First-principles data

We ran PBEsol+D3(BJ) on MgHg3S2Te2 in Amm2 and found that its unit cell volume is 452.4 Å³, its number of formula units Z is 2 and its volume per atom is 28.27 Å³.
We ran r²SCAN on GdMg7Rh2 in P2/m and found that its unit cell volume is 204.0 Å³, its number of atoms in the cell is 10 and its volume per atom is 20.40 Å³.
When CuPt-ordered GaInSb2 is calculated with GGA-PBEsol, the unit-cell volume (hexagonal axes) is 379.2 Å³, the number of formula units Z is 3 and the volume per atom is 31.60 Å³.
When the Eu-Bi compound EuBi3 in P4/mmm, #123 is calculated with r²SCAN, the unit cell volume (4 atoms) is 124.9 Å³ and the volume per atom is 31.22 Å³.
When barium lead tin chloride (BaPbSn2Cl8) in P-1, #2 is calculated with r2SCAN+rVV10, the cell volume V (12 atoms) is 380.4 Å³ and the volume per atom is 31.70 Å³.
When half-Heusler CoNbSb is calculated with r²SCAN, the volume of the unit cell is 210.4 Å³, the number of formula units Z is 4 and the volume per atom is 17.53 Å³.
When the Sr-Pb compound SrPb3 in Pm-3m, #221 is calculated with r²SCAN, the cell volume V is 126.0 Å³ and the number of formula units Z is 1.
We ran GGA-PBEsol on cesium strontium chloride in Cm, #8 and found that its unit cell volume (Z = 2) is 356.0 Å³.